DFT results

ScTiSi (P4/nmm) by PET-OMAD-S (machine-learned potential) -> cell volume V 105.5 Å³, number of formula units Z 2
PtZr2S3Se3 (R3) by rev-vdW-DF2 -> cell volume V (hexagonal axes) 614.4 Å³, number of formula units Z 3
Fe3Ni3Se4 (Cm, monoclinic) by PET-OMat-S (machine-learned potential) -> cell volume V (20 atoms) 332.2 Å³, volume per atom 16.61 Å³
Ca2Cu2SiGe (P-6m2) by PET-OMAD-S (machine-learned potential) -> cell volume V 118.8 Å³, number of formula units Z 1, volume per atom 19.80 Å³
AlTi15O32 (Cm, monoclinic) by r2SCAN+U -> cell volume V (96 atoms) 1093 Å³
defect chalcopyrite ZnGa2Se4 (I-4) by r2SCANh -> cell volume V 337.8 Å³, number of formula units Z 2
CaRu3C (Pm-3m, cubic) by r²SCAN -> cell volume V 70.35 Å³, number of formula units Z 1
BaAu2Zn2 (P4/nmm, tetragonal) by r2SCAN+rVV10 -> cell volume V (10 atoms) 222.1 Å³
TiMoAlC (P-3m1, trigonal) by PBEsol -> cell volume V 106.3 Å³, number of formula units Z 2, volume per atom 13.28 Å³
Ta3Ru (Cmcm, orthorhombic) by HSE06 -> cell volume V 266.5 Å³, number of atoms in the cell 16
Rh2Ni (Immm, orthorhombic) by r²SCAN -> cell volume V (6 atoms) 76.53 Å³, volume per atom 12.75 Å³
marshite (CuI) by optB88-vdW -> cell volume V (8 atoms) 231.4 Å³